Computed values

r2SCAN+rVV10 with HSE06 band edges run on HfI4 (hafnium iodide) in C2/c, point defect Li_{i}, Δμ at the growth limit of lowest defect ΔH_f (remark: further charges may be stable) finished: E_f(q = +1, E_F = E_VBM) = -1.54 eV, E_f(q = 0, E_F = E_VBM) = 0.59 eV
r2SCAN+rVV10 with HSE06 band edges run on AuK2P in Cmcm, point defect V_{Au}, Δμ at the growth limit of lowest defect ΔH_f finished: E_f(q = -1, E_F = E_VBM) = 1.54 eV
r2SCAN with HSE06 band edges run on baddeleyite-type TiO2 in P21/c, interstitial H, in the growth that favours it most (remark: further charges may be stable) finished: E_f(q = +1, E_F = E_VBM) = -1.62 eV, E_f(q = 0, E_F = E_VBM) = 1.82 eV, E_f(q = -1, E_F = E_VBM) = 5.76 eV
r2SCAN with HSE06 band edges run on keutschite (Cu2AgAsS4), point defect F_{S}, Δμ at the growth limit of lowest defect ΔH_f finished: E_f(q = -1, E_F = E_VBM) = 1.55 eV
r2SCAN with HSE06 band edges run on t-zirconium(IV) oxide, point defect Be_{Zr}, Δμ at the growth limit of lowest defect ΔH_f (remark: further charges may be stable) finished: E_f(q = 0, E_F = E_VBM) = 4.46 eV, E_f(q = -1, E_F = E_VBM) = 6.58 eV, E_f(q = -2, E_F = E_VBM) = 7.54 eV
r2SCAN+rVV10 with HSE06 band edges run on anorpiment (arsenious sulfide) in P-1, point defect S_{As}, 2i, frac. coords. 0.19 0.83 0.16, growth conditions minimizing the defect's E_form finished: E_f(q = +1, E_F = E_VBM) = 0.33 eV, E_f(q = 0, E_F = E_VBM) = 1.28 eV, E_f(q = -1, E_F = E_VBM) = 2.46 eV
r2SCAN with HSE06 band edges run on orthorhombic MgSiN2 in Pna21, Li on Mg's site, in the growth that favours it most (remark: further charges may be stable) finished: E_f(q = 0, E_F = E_VBM) = 1.96 eV, E_f(q = -1, E_F = E_VBM) = 3.01 eV
r2SCAN with HSE06 band edges run on double perovskite PtZnLa2O6, point defect H_{i}, Δμ at the growth limit of lowest defect ΔH_f finished: E_f(q = +1, E_F = E_VBM) = -0.32 eV, E_f(q = 0, E_F = E_VBM) = 2.20 eV, E_f(q = -1, E_F = E_VBM) = 4.39 eV
r2SCAN with HSE06 band edges run on ZnBaAsF in P4/nmm, point defect Co_{Zn}, Δμ at the growth limit of lowest defect ΔH_f finished: E_f(q = -1, E_F = E_VBM) = 1.26 eV
r2SCAN with HSE06 band edges run on BaSrTi2O6 (BST 50/50) in I4mm, point defect V_{O}, 4b site (0, 0.5, 0.01), under growth conditions most favorable to the defect (remark: further charges may be stable; By its imaginary polar vibration the perfect crystal would distort at 0 K, and these numbers are for the undistorted form) finished: E_f(q = +2, E_F = E_VBM) = -6.22 eV, E_f(q = +1, E_F = E_VBM) = -2.89 eV, E_f(q = 0, E_F = E_VBM) = 0.45 eV
r2SCAN with HSE06 band edges run on chalcopyrite SnMgP2, point defect P_{Sn}, Δμ at the growth limit of lowest defect ΔH_f (remark: further charges may be stable) finished: E_f(q = +1, E_F = E_VBM) = 0.19 eV, E_f(q = -1, E_F = E_VBM) = 3.84 eV, E_f(q = -2, E_F = E_VBM) = 6.14 eV, E_f(q = -3, E_F = E_VBM) = 8.61 eV
r2SCAN with HSE06 band edges run on AlGa3N4 in P-43m, point defect O_{N}, Δμ at the growth limit of lowest defect ΔH_f finished: E_f(q = +1, E_F = E_VBM) = -1.56 eV, E_f(q = 0, E_F = E_VBM) = 2.04 eV
r2SCAN+rVV10 with HSE06 band edges run on Cd4Te3S in Pmm2, point defect S_{Cd}, 1a site, fractional coordinates 0, 0, 0, growth limit where the defect forms most readily (remark: further charges may be stable) finished: E_f(q = +2, E_F = E_VBM) = 2.21 eV, E_f(q = +1, E_F = E_VBM) = 2.14 eV, E_f(q = 0, E_F = E_VBM) = 2.32 eV, E_f(q = -1, E_F = E_VBM) = 3.44 eV, E_f(q = -2, E_F = E_VBM) = 4.44 eV
r2SCAN with HSE06 band edges run on Rb2Bi2Se3O9F2 in Cm, point defect F_{O}, 2a site, fractional coordinates 0.94, 0, 0.42, growth limit where the defect forms most readily (remark: further charges may be stable) finished: E_f(q = +1, E_F = E_VBM) = -1.28 eV, E_f(q = 0, E_F = E_VBM) = 1.00 eV, E_f(q = -1, E_F = E_VBM) = 3.63 eV
r2SCAN+rVV10 with HSE06 band edges run on rock-salt lead monotelluride in Fm-3m, point defect V_{Pb}, Δμ at the growth limit of lowest defect ΔH_f (remark: further charges may be stable) finished: E_f(q = +4, E_F = E_VBM) = 1.39 eV, E_f(q = +3, E_F = E_VBM) = 1.12 eV, E_f(q = +2, E_F = E_VBM) = 0.89 eV, E_f(q = +1, E_F = E_VBM) = 1.48 eV, E_f(q = -2, E_F = E_VBM) = 1.22 eV
r2SCAN+rVV10 with HSE06 band edges run on Ca5BaTe6 in C2/m, point defect K_{Ba}, Δμ at the growth limit of lowest defect ΔH_f finished: E_f(q = 0, E_F = E_VBM) = 0.71 eV, E_f(q = -1, E_F = E_VBM) = 0.76 eV
r2SCAN with HSE06 band edges run on ThNF in R-3m, interstitial Th, in the growth that favours it most (remark: further charges may be stable) finished: E_f(q = +4, E_F = E_VBM) = -1.27 eV, E_f(q = +3, E_F = E_VBM) = 0.17 eV, E_f(q = +2, E_F = E_VBM) = 1.64 eV, E_f(q = +1, E_F = E_VBM) = 3.87 eV, E_f(q = 0, E_F = E_VBM) = 6.29 eV
r2SCAN with HSE06 band edges run on FrScSe2O8 in P-3, point defect O_{i}, chemical potentials set by the host's decomposition products finished: E_f(q = +2, E_F = E_VBM) = -0.04 eV, E_f(q = +1, E_F = E_VBM) = 0.44 eV, E_f(q = 0, E_F = E_VBM) = 1.70 eV, E_f(q = -1, E_F = E_VBM) = 5.98 eV, E_f(q = -2, E_F = E_VBM) = 10.05 eV
r2SCAN with HSE06 band edges run on AuGeAs in C2, C on As's site, in the growth that favours it most finished: E_f(q = 0, E_F = E_VBM) = 3.32 eV, E_f(q = -1, E_F = E_VBM) = 3.33 eV
r2SCAN with HSE06 band edges run on Ra2B5O9I in Pnn2, point defect K_{Ra}, 4c position, (x, y, z) = (0.22, 0.55, 0.15), growth chemical potentials minimizing the defect's E_form (remark: further charges may be stable) finished: E_f(q = 0, E_F = E_VBM) = 1.94 eV, E_f(q = -1, E_F = E_VBM) = 3.34 eV
r2SCAN with HSE06 band edges run on Zr2CaTeO8 in Cmmm, point defect V_{Zr}, Δμ at the growth limit of lowest defect ΔH_f finished: E_f(q = -4, E_F = E_VBM) = 14.42 eV
r2SCAN with HSE06 band edges run on GaMgF5 in C222_1, point defect V_{F}, 8c position, (x, y, z) = (0.2, 0.1, 1.0), growth chemical potentials minimizing the defect's E_form (remark: further charges may be stable) finished: E_f(q = +1, E_F = E_VBM) = -4.19 eV, E_f(q = 0, E_F = E_VBM) = 2.01 eV, E_f(q = -1, E_F = E_VBM) = 8.43 eV
r2SCAN with HSE06 band edges run on BeNa2SiO4 in P2_1/c, point defect V_{O}, 4e site, x = 0.06, y = 0.24, z = 0.38, in the growth limit that most favours the defect (remark: further charges may be stable) finished: E_f(q = +2, E_F = E_VBM) = -4.79 eV, E_f(q = +1, E_F = E_VBM) = -2.02 eV, E_f(q = 0, E_F = E_VBM) = 1.05 eV
r2SCAN with HSE06 band edges run on BaZnBO3F in P-6, point defect V_{B}, Δμ at the growth limit of lowest defect ΔH_f (remark: further charges may be stable) finished: E_f(q = -3, E_F = E_VBM) = 14.06 eV